First-principles data

According to DFT (r2SCAN), CaCu5 [P6/mmm] has a CIELAB lightness of 84, an a* value of -1, a CIE 1976 b* coordinate of 6 and a chroma (C*_ab) of 6.
According to DFT (r2SCAN), Ba2Mg3Ag2 [C2/m, monoclinic] has a CIELAB lightness of 85, an a* value of 1, a CIE 1976 b* coordinate of -2 and a chroma (C*_ab) of 3.